Sc5Mg4Cu [P4/mmm] by DFT (r2SCAN) → real part ε<sub>1</sub> of the complex permittivity for 633 nm light -3.8, imaginary dielectric function ε<sub>2</sub>(633 nm) 14
Nb<sub>6</sub>WAl [Amm2, No. 38] by DFT (r2SCAN) → real part ε<sub>1</sub> of the complex permittivity for 633 nm light -10, imaginary dielectric function ε<sub>2</sub>(633 nm) 29
SrCuAu2 [R-3m] by DFT (r2SCAN) → real part ε<sub>1</sub> of the complex permittivity for 633 nm light -9.3, imaginary dielectric function ε<sub>2</sub>(633 nm) 9.0
MgAg<sub>2</sub>Au<sub>2</sub> [C2/m, No. 12] by DFT (r2SCAN) → real part ε<sub>1</sub> of the complex permittivity for 633 nm light -17, imaginary dielectric function ε<sub>2</sub>(633 nm) 5.8
Sc<sub>2</sub>RhIr [Fm-3m, No. 225] by DFT (r2SCAN) → real part ε<sub>1</sub> of the complex permittivity for 633 nm light -8.3, imaginary dielectric function ε<sub>2</sub>(633 nm) 10
Ba<sub>3</sub>Pd<sub>4</sub>Ge<sub>4</sub> [Immm, No. 71] by DFT (r2SCAN) → real part ε<sub>1</sub> of the complex permittivity for 633 nm light -5.1, imaginary dielectric function ε<sub>2</sub>(633 nm) 9.3
MgZrPt<sub>6</sub> [P4/mmm, No. 123] by DFT (r2SCAN) → real part ε<sub>1</sub> of the complex permittivity for 633 nm light 8.6, imaginary dielectric function ε<sub>2</sub>(633 nm) 29
MnPt<sub>2</sub>Zn [I4/mmm, No. 139] by DFT (r2SCAN) → real part ε<sub>1</sub> of the complex permittivity for 633 nm light 2.1, imaginary dielectric function ε<sub>2</sub>(633 nm) 28
Pt<sub>6</sub>CuZn<sub>5</sub> [Immm, No. 71] by DFT (r2SCAN) → real part ε<sub>1</sub> of the complex permittivity for 633 nm light -5.3, imaginary dielectric function ε<sub>2</sub>(633 nm) 16
TaCu<sub>4</sub>Au<sub>5</sub> [P4/mmm, No. 123] by DFT (r2SCAN) → real part ε<sub>1</sub> of the complex permittivity for 633 nm light -9.8, imaginary dielectric function ε<sub>2</sub>(633 nm) 10
La<sub>5</sub>Cu<sub>4</sub>GaAl<sub>15</sub> [I4mm, No. 107] by DFT (r2SCAN) → real part ε<sub>1</sub> of the complex permittivity for 633 nm light -3.1, imaginary dielectric function ε<sub>2</sub>(633 nm) 26
CaCuAu4Ga2 [R-3m] by DFT (r2SCAN) → real part ε<sub>1</sub> of the complex permittivity for 633 nm light -14, imaginary dielectric function ε<sub>2</sub>(633 nm) 16
Hf3Cu8 [Pnma] by DFT (r2SCAN) → real part ε<sub>1</sub> of the complex permittivity for 633 nm light -7.2, imaginary dielectric function ε<sub>2</sub>(633 nm) 20
EuGa [C2/m] by DFT (r2SCAN) → real part ε<sub>1</sub> of the complex permittivity for 633 nm light -1.9, imaginary dielectric function ε<sub>2</sub>(633 nm) 19
Pd5Au2Al [I4/mmm] by DFT (r2SCAN) → real part ε<sub>1</sub> of the complex permittivity for 633 nm light -11, imaginary dielectric function ε<sub>2</sub>(633 nm) 21
Sc<sub>3</sub>ZrC<sub>2</sub>Se<sub>2</sub> [P3m1, No. 156] by DFT (r2SCAN) → real part ε<sub>1</sub> of the complex permittivity for 633 nm light 16, imaginary dielectric function ε<sub>2</sub>(633 nm) 11